RuPa2Si3 in P6/mmm / r2SCAN / calculated density: 9.57 g/cm^3 / formation energy with respect to competing phases: 5 meV per atom / cohesive energy per atom: 6.20 eV per atom / Fermi-level density of states: 1.06 per eV per atom
CdGeTe2 in R-3m / HSE06+D3 / calculated density: 7.10 g/cm^3
MoBeB in I41md / r2SCAN / calculated density: 6.90 g/cm^3 / formation energy with respect to competing phases: 38 meV per atom / cohesive energy per atom: 5.58 eV per atom / Fermi-level density of states: 0.37 per eV per atom
IrRh2Sc3 in P-3m1 / r2SCAN / calculated density: 8.91 g/cm^3 / formation energy with respect to competing phases: 2 meV per atom / cohesive energy per atom: 6.11 eV per atom / Fermi-level density of states: 0.30 per eV per atom
ScAuO2 in P63/mmc / PBEsol / calculated density: 8.364 g/cm^3 / mean nearest-neighbour distance: 2.049 angstrom / length of lattice vector a: 3.221 angstrom / unit-cell parameter c: 12.10 angstrom / avg. NN distance at the Au site (2 neighbors): 2.029 angstrom
AlBeTc3Si4 in Imm2 / r2SCAN / calculated density: 6.50 g/cm^3 / formation energy with respect to competing phases: -8 meV per atom / cohesive energy per atom: 5.56 eV per atom
CrLaSrO4 in I4mm / PBE / calculated density: 6.06 g/cm^3 / formation energy with respect to competing phases: -23 meV per atom / cohesive energy per atom: 5.99 eV per atom
RbClO4 (rubidium perchlorate) in P-3m1 / r2SCAN+rVV10 / calculated density: 2.57 g/cm^3 / formation energy with respect to competing phases: 74 meV per atom / cohesive energy per atom: 2.99 eV per atom [lab value: RbClO4 (orthorhombic, Pnma): density 3.014 g/cm³ (single crystal)]